Task: estimate the HSE result for the Lu₂Te₃ (010) surface (No. 70) (11.9 Å slab).
Answer: surface electron affinity 3.9 eV

Task: estimate the r²SCAN result for TiNbSi (No. 62).
Answer: interband ε2 (3 eV) 17 and interband ε2 (5 eV) 9.1

Q: What does r²SCAN give for Y₂Pt₃In₅ (No. 36)?
A: The electrons per atom (filled shells, In 5p) is 2.1 and the band centre from the Fermi level (filled shells, In 5p) is -3.23 eV.

Q: What does r²SCAN give for AuAlSeS (No. 160)?
A: The density is 6.59 g/cm³, the energy above competing phases is 45 meV/atom and the cohesive energy is 3.85 eV/atom.

Q: What does r²SCAN give for Sr₂ScZn₃Sn₄ (No. 115)?
A: The elastic constant (C11) is 74.6 GPa, the elastic constant (C12) is 41.5 GPa, the elastic constant (C13) is 34.9 GPa, the elastic constant (C33) is 97.1 GPa, the elastic constant (C44) is 31.6 GPa and the elastic constant (C66) is 25.2 GPa.

Task: estimate the r²SCAN result for K₂ZrF₆ (No. 63).
Answer: mean Bader charge (K) 0.90 e, mean Bader charge (Zr) 2.88 e and mean Bader charge (F) -0.78 e

Q: What does r²SCAN give for Y12Co6Ni (Im-3) (remark: metallic, and in good metals electrons carry most of the heat)?
A: The bulk over shear modulus is 2.33, the longitudinal sound speed is 3.82 km/s, the transverse sound speed is 2.00 km/s, the mean sound speed is 2.23 km/s, the Debye temperature is 232 K and the minimum lattice thermal conductivity is 0.53 W/(m K).

Task: estimate the r2SCAN+rVV10 result for Sr₃Ca₃As₄P₂ (No. 189).
Answer: rms displacement at 298 K (Sr, c) 0.092 Å, rms displacement at 298 K (Sr, perpendicular to c) 0.093 Å, rms displacement at 298 K (Ca, c) 0.099 Å, rms displacement at 298 K (Ca, perpendicular to c) 0.096 Å, rms displacement at 298 K (As, c) 0.089 Å and rms displacement at 298 K (As, perpendicular to c) 0.099 Å

Q: What does rSCAN give for MgZn₂S₃ (No. 156)?
A: The volume is 20 Å³ per atom.

Task: estimate the r2SCAN+rVV10 result for RbDy2Cl7 (Pnma) (remark: 4f levels left out).
Answer: gap slope with pressure -54.3 meV/GPa, computed gap slope with log volume 1.09 eV and hydrostatic bulk modulus 20.0 GPa

Task: estimate the GGA-PBEsol result for Bi3SbSi6S18 (P3) (remark: doubtful).
Answer: hole mass (harmonic mean over directions) 0.906 m_e

Task: estimate the r²SCAN result for YRhO₃ (No. 62).
Answer: elastic constant (C44) 43.5 GPa, elastic constant (C55) 130 GPa and elastic constant (C66) 84.6 GPa

Task: estimate the GGA-PBEsol result for BaOsAsO6 (P312) (remark: not the ground state; doubtful).
Answer: formation energy -1.7 eV per atom

Task: estimate the r2SCANh result for Zn2Ge2AsP3 (C2) (remark: without LO-TO splitting).
Answer: highest zone-center phonon 392 cm⁻¹

Q: What does r²SCAN give for FePt₁₂Sn₃ (No. 123)?
A: The states at the Fermi level per eV per atom of its element (Fe 3d) is 0.12, the states at the Fermi level per eV per atom of its element (Pt 5d) is 0.45, the states at the Fermi level per eV per atom of its element (Sn 5s) is 0.012 and the states at the Fermi level per eV per atom of its element (Sn 5p) is 0.060.

Task: estimate the r²SCAN result for the KNbO₂ (0001) surface (No. 194).
Answer: surface ionization energy 2.7 eV

Q: What does HSE give for ordered Sr₀.₅Ca₀.₅PbS₂ (No. 74)?
A: The density is 5.323 g/cm³, the mean distance to the nearest neighbour is 2.937 Å, the lattice constant a is 8.385 Å, the lattice constant b is 8.405 Å, the lattice constant c is 11.87 Å and the mean distance from the S site to its 6 nearest neighbours is 2.968 Å.

Q: What does r2SCAN with HSE06 band edges give for a lanthanum vacancy in La₂MgPtO₆ (No. 14) (remark: further charges may be stable)?
A: The zero phonon line (electron capture at charge -2) is 2.84 eV, the relaxation energy (electron capture at charge -2) is 0.78 eV, the mean phonon energy (electron capture at charge -2) is 63 meV, the lower bound on the Huang Rhys factor (electron capture at charge -2) is 12.3, the classical barrier to nonradiative capture (electron capture at charge -2) is 1.38 eV and the emission peak if radiative (electron capture at charge -2) is 2.07 eV.

Q: What does r2SCAN+U, scaled to measurement give for SrBeF₄ (No. 141)?
A: The energy of Mn²⁺'s emission from r2SCAN+U is 2.64 eV.

Q: What does SevenNet-0 (machine-learned potential) give for Th₂N₂ClF (No. 160) (remark: doubtful: the cell and its end members may not have kept one structure)?
A: The energy of mixing from ThNF and ThNCl in the R-3m structure is 11.76 meV/atom.

Q: What does r2SCAN+SOC give for BaMoCoP₂ (No. 119)?
A: The orbital moments (spins along [110], Co) is 0.078 μB and the orbital moments (spins along [1 −1 0], Co) is 0.077 μB.

Task: estimate the HSE06+SOC result for positive charge carriers (holes) in YAgMgTe₃ (No. 11).
Answer: highest power factor over relaxation time (with a coefficient of at least 100 microvolt per K, 300 K) 3.1 ×10¹⁰ W/(m K² s)

Q: What does r2SCAN+SOC give for positive charge carriers (holes) in TiO₂(B) (No. 12) (remark: The holes are so heavy that they may hop rather than move in bands, which the calculation assumes)?
A: The Seebeck coefficient at 600 K (doping 1e+18 per cm³) is 851 μV/K, the Seebeck coefficient at 600 K (doping 1e+19 per cm³) is 653 μV/K, the Seebeck coefficient at 600 K (doping 1e+20 per cm³) is 455 μV/K and the Seebeck coefficient at 600 K (doping 1e+21 per cm³) is 259 μV/K.

Task: estimate the PET-OMat-S (machine-learned potential) result for WMoSiGe3 (Amm2) (remark: without LO-TO splitting).
Answer: highest zone-center phonon 314 cm⁻¹